- Cs3Ho2TmSe6 [C2/m, monoclinic]: r2SCAN+rVV10 (remark: 4f levels left out) E above hull 2 meV per atom, mass density 6.07 g/cm^3
- Ti3NbIn [Cmcm, orthorhombic]: DFT (r2SCAN) zz component of the Nb electric-field-gradient tensor in its principal axis system 6.84 ×10²¹ V/m², asymmetry parameter η of the Nb EFG tensor 0.26, magnitude of the Nb quadrupole coupling constant 53.0 MHz, Nb NQR frequency ν_NQR (highest line) 8.78 MHz, zz component of the In electric-field-gradient tensor in its principal axis system -9.45 ×10²¹ V/m², asymmetry parameter η of the In EFG tensor 0.12